Simulation summary

ErIrGa (#62) by r²SCAN => ħω_p 3.67 eV, root mean square (RMS) electron velocity on the Fermi surface 4.34 ×10⁵ m/s, ρλ 16.8 ×10⁻¹⁶ Ω m², minimum plasma frequency 2.19 eV, largest intraband plasma frequency 4.75 eV, figure of merit ρλ along the optimal transport axis 10.5 ×10⁻¹⁶ Ω m²
Ti₂Ta₂Pt (#139) by r²SCAN => ħω_p 5.07 eV, root mean square (RMS) electron velocity on the Fermi surface 4.54 ×10⁵ m/s, ρλ 9.05 ×10⁻¹⁶ Ω m², minimum plasma frequency 3.42 eV, largest intraband plasma frequency 5.72 eV, figure of merit ρλ along the optimal transport axis 7.18 ×10⁻¹⁶ Ω m²
La₄Ga₂C (#139) by r²SCAN => ħω_p 0.82 eV, root mean square (RMS) electron velocity on the Fermi surface 2.67 ×10⁵ m/s, ρλ 225 ×10⁻¹⁶ Ω m², minimum plasma frequency 0.60 eV, largest intraband plasma frequency 1.13 eV, figure of merit ρλ along the optimal transport axis 131 ×10⁻¹⁶ Ω m²
TiAgAuIn (#119) by r²SCAN => ħω_p 3.48 eV, root mean square (RMS) electron velocity on the Fermi surface 4.40 ×10⁵ m/s, ρλ 19.0 ×10⁻¹⁶ Ω m², minimum plasma frequency 2.58 eV, largest intraband plasma frequency 3.85 eV, figure of merit ρλ along the optimal transport axis 15.4 ×10⁻¹⁶ Ω m²
Yb₅Pt₂ (#15) by r²SCAN => ħω_p 1.76 eV, root mean square (RMS) electron velocity on the Fermi surface 1.99 ×10⁵ m/s, ρλ 33.7 ×10⁻¹⁶ Ω m², minimum plasma frequency 1.50 eV, largest intraband plasma frequency 2.03 eV, figure of merit ρλ along the optimal transport axis 26.1 ×10⁻¹⁶ Ω m²
Sr3AlSi3 (C2/m) by r²SCAN => ħω_p 1.43 eV, root mean square (RMS) electron velocity on the Fermi surface 2.93 ×10⁵ m/s, ρλ 74.3 ×10⁻¹⁶ Ω m², minimum plasma frequency 1.13 eV, largest intraband plasma frequency 1.80 eV, figure of merit ρλ along the optimal transport axis 48.4 ×10⁻¹⁶ Ω m²
CuZnIrO₄ (#74) by r2SCAN+U => ħω_p 0.49 eV, root mean square (RMS) electron velocity on the Fermi surface 1.36 ×10⁵ m/s, ρλ 308 ×10⁻¹⁶ Ω m², minimum plasma frequency 0.17 eV, largest intraband plasma frequency 0.80 eV, figure of merit ρλ along the optimal transport axis 129 ×10⁻¹⁶ Ω m²
ordered Hf₀.₅Ti₀.₅Ni₂Al (#123) by r²SCAN => ħω_p 4.40 eV, root mean square (RMS) electron velocity on the Fermi surface 3.77 ×10⁵ m/s, ρλ 9.93 ×10⁻¹⁶ Ω m², minimum plasma frequency 4.36 eV, largest intraband plasma frequency 4.42 eV, figure of merit ρλ along the optimal transport axis 9.70 ×10⁻¹⁶ Ω m²
SrMgPdSn₂ (#119) by r²SCAN => ħω_p 4.35 eV, root mean square (RMS) electron velocity on the Fermi surface 6.77 ×10⁵ m/s, ρλ 18.9 ×10⁻¹⁶ Ω m², minimum plasma frequency 4.23 eV, largest intraband plasma frequency 4.41 eV, figure of merit ρλ along the optimal transport axis 17.9 ×10⁻¹⁶ Ω m²
La₂TiPd₉ (#123) by r²SCAN => ħω_p 3.60 eV, root mean square (RMS) electron velocity on the Fermi surface 5.68 ×10⁵ m/s, ρλ 23.9 ×10⁻¹⁶ Ω m², minimum plasma frequency 3.52 eV, largest intraband plasma frequency 3.76 eV, figure of merit ρλ along the optimal transport axis 22.7 ×10⁻¹⁶ Ω m²
Sr₂Ca₂In₂N (#141) by r²SCAN => ħω_p 2.42 eV, root mean square (RMS) electron velocity on the Fermi surface 3.76 ×10⁵ m/s, ρλ 34.6 ×10⁻¹⁶ Ω m², minimum plasma frequency 0.51 eV, largest intraband plasma frequency 2.94 eV, figure of merit ρλ along the optimal transport axis 23.4 ×10⁻¹⁶ Ω m²
Li₂La₂Ge₃ (#63) by r²SCAN => ħω_p 1.64 eV, root mean square (RMS) electron velocity on the Fermi surface 3.85 ×10⁵ m/s, ρλ 75.9 ×10⁻¹⁶ Ω m², minimum plasma frequency 1.09 eV, largest intraband plasma frequency 1.90 eV, figure of merit ρλ along the optimal transport axis 57.9 ×10⁻¹⁶ Ω m²